Calculated properties

With r²SCAN, we obtain for orthorhombic Ca$_{2}$RuP$_{4}$ (calcium ruthenium phosphide) (Pbca, #61) a shear modulus of 57.3 GPa, a Young's modulus of 142 GPa, a Poisson ratio of 0.24, a density of 3.74 g/cm³, a hydrostatic bulk modulus of 88.9 GPa and a universal anisotropy index of 0.83.

With r²SCAN, we obtain for tetragonal intermetallic Rh$_{5}$IrPd$_{2}$ (I4/mmm, #139) a permittivity at 633 nm (ε1) of -34 and a permittivity at 633 nm (ε2) of 29.

With r²SCAN, we obtain for trigonal intermetallic Mg$_{3}$Cu$_{8}$In (P3m1, #156) a bulk modulus of 109 GPa.

Calculations on monoclinic intermetallic PdPtZn (Pm, #6) with r²SCAN yield a bulk modulus of 195 GPa.

With HISS, we obtain for orthorhombic Zr$_{3}$CAs (Cmcm, #63) a density of states within about 0.4 eV of the Fermi level of 0.314 states/eV per atom.

Calculations on monoclinic Sr$_{2}$CmRuO$_{6}$ (P2$_{1}$/c, #14) with r2SCAN shifted to the HSE06 gap yield a refractive index at 589 nm (at 13° from c) of 2.65, a refractive index at 589 nm (along b) of 2.69 and a refractive index at 589 nm (at 21° from a) of 2.80.

With r²SCAN, we obtain for Y2CuIn8 (P4/mmm) an energy of formation of -0.39 eV/atom.

With r²SCAN, we obtain for Cd2ZnSe2S (Cmc21) a shear modulus of 20 GPa and a Young's modulus of 53 GPa.

Calculations on orthorhombic intermetallic Pd$_{6}$Ag$_{5}$Bi (Immm, #71) with r²SCAN yield a states at the Fermi level of 0.28 per eV per atom.

With r²SCAN, we obtain for tetragonal intermetallic CoPd$_{3}$ (P4/nmm, #129) a density of states within about 0.2 eV of the Fermi level of 1.124 states/eV per atom, a spin polarisation near the Fermi level of -61.58 %, a shear modulus (Hill average) of 56.84 GPa, a Young's modulus (Hill average) of 154.7 GPa, an elastic constant C11 of 269.8 GPa and an elastic constant C12 of 99.23 GPa.

Calculations on rhombohedral ordered In$_{0.4}$Al$_{0.6}$Sb (R3m, #160) with PET-OMAD-S (machine-learned potential) yield a lowest optical phonon at the zone centre (negative if imaginary) of 28.90 cm⁻¹.

With r²SCAN, we obtain for Sc3SbS (C2/c) a states at the Fermi level per eV per atom of its element (Sc 3d) of 1.03, a states at the Fermi level per eV per atom of its element (Sb 5s) of 0.006, a states at the Fermi level per eV per atom of its element (Sb 5p) of 0.11 and a states at the Fermi level per eV per atom of its element (S 3p) of 0.047.

Calculations on tetragonal intermetallic Sc$_{2}$MgPt$_{2}$ (P4/mbm, #127) with r²SCAN yield a resistivity times mean free path along worst axis of 14.9 ×10⁻¹⁶ Ω m².

With r²SCAN, we obtain for MnCoAlSi (Pmmm) a mean interband ε2 from 800 to 2500 nm of 16.

Calculations on AgCrS2 (R3m) with r2SCAN and PBEsol+U yield a highest polar longitudinal frequency of 390 cm-1.

Calculations on KAu(N3)4 (C2/c) with r2SCAN shifted to the HSE06 gap yield a refractive index at long wavelengths of 2.08, an electronic permittivity of 4.31, a refractive index at 589 nm of 2.26, a birefringence at long wavelengths of 0.781, a birefringence at 589 nm of 1.021 and an onset of direct absorption at 1 per μm of 2.70 eV.

Calculations on trigonal intermetallic Cd$_{3}$HfRh$_{8}$ (P3m1, #156) with r2SCAN+SOC yield a density of states within about 0.4 eV of the Fermi level of 0.719 states/eV per atom.

With HSEsol+SOC, we obtain for hexagonal Fr$_{2}$ZnCdAs$_{2}$ (francium zinc cadmium arsenide) (P-6m2, #187) (+1.5% biaxial strain in the (0001) plane) (remark: doubtful: the gap is so narrow that the bands may be crossed or inverted) a calculated smallest direct gap of 0.021 eV.

With PBEsol+SOC, we obtain for TaNb2Sn (P42/mmc) a superconducting gap of 2.5 meV, a gap spread of 40 %, a London penetration depth of 94 nm, a coherence length of 8.4 nm, a Sommerfeld coefficient with phonon enhancement of 27 mJ/(K² mol of formula units) and a states of both spins at Fermi level of 1.24 per eV per atom.

With PBEsol, we obtain for the (13-1) surface plane of monoclinic intermetallic Ag$_{3}$In$_{8}$Ga (C2, #5) a surface energy of 0.64 J/m2.

With CAM-B3LYP, we obtain for rhombohedral Hg$_{2}$Zn$_{4}$S$_{5}$Se (R3m, #160) (+1% biaxial strain in the (0001) plane) a calculated band gap of 4.09 eV.

Calculations on K2PaSe3 (C2/m) (at 600 K) with r2SCAN+rVV10 yield a cubic forces at classical thermal displacements percent of harmonic of 30, a four phonon percent of heat carrying phonons scattering of 16 and a tunnelling percent of conductivity of 18.

Calculations on K3Sr2OsO6 (C2/m) with r²SCAN yield a sizes of spin moments (with spin-orbit coupling, Os) of 1.40 μB.

Calculations on cubic Cs$_{2}$LiCmI$_{6}$ (Fm-3m, #225) with r2SCAN+rVV10 yield an energy above hull of 3 meV/atom, a cohesive energy of 3.24 eV/atom, a density of 4.99 g/cm³, a net moment of 7 μB per formula unit and a formation energy with spin-orbit coupling of -1.610 eV/atom.

Calculations on monoclinic intermetallic Os$_{4}$Al$_{13}$ (C2/m, #12) with r²SCAN yield an elastic constant (C44) of 89.2 GPa, an elastic constant (C55) of 81.9 GPa, an elastic constant (C66) of 77.5 GPa, an elastic constant (C15) of -20.4 GPa, an elastic constant (C25) of -21.6 GPa and an elastic constant (C35) of 31.5 GPa.

Calculations on ScHfGa3 (Cmcm) with r²SCAN yield a plasma frequency of 4.37 eV, a rms Fermi velocity of 5.67 ×10⁵ m/s, a resistivity times mean free path of 15.2 ×10⁻¹⁶ Ω m², a lowest plasma frequency of 3.00 eV, a highest plasma frequency of 6.06 eV and a resistivity times mean free path along best axis of 8.46 ×10⁻¹⁶ Ω m².

Calculations on NaBa3FeO6 (R-3c) with HSE06 yield a calculated band gap of 2.64 eV.

Calculations on monoclinic C$_{6}$H$_{11}$N$_{3}$ (C2/c, #15) with r2SCAN+rVV10 yield an electron density of states mass of 6.2 m_e, an effective density of conduction states at 300 K of 3.9e+20 per cm³, a distance to the next conduction band of 0.06 eV, a hole mass of 12 m_e, a hole density of states mass of 11 m_e and an effective density of valence states at 300 K of 8.9e+20 per cm³.

Calculations on the (010) surface plane of orthorhombic SrAlB$_{3}$O$_{7}$ (Cmme, #67) (SrO-terminated, with B beneath and, on the other side, B-terminated, with O beneath) with r²SCAN yield a mean surface energy of 1.29 J/m², a filled surface states above valence top of 0.50 eV and a mean tensile surface stress averaged over directions of 0.7 N/m.

Calculations on epsilon-InSe (P-6m2) with r2SCAN+D3(BJ) yield a volume of 29.6 Å³/atom.

Calculations on tetragonal intermetallic Y$_{4}$IrAu$_{3}$ (P4/mmm, #123) with r²SCAN yield a colour CIELAB (L*) of 68, a colour CIELAB (a*) of 7, a colour CIELAB (b*) of 7 and a colour CIELAB (C*) of 10.

Calculations on CsTlCaF6 (Imma) with r²SCAN yield a field gradient Vzz (Ca) of -3.40 ×10²¹ V/m², a field gradient's asymmetry (Ca) of 0.28, a quadrupole coupling size (Ca) of 3.35 MHz and a highest NQR line (Ca) of 0.712 MHz.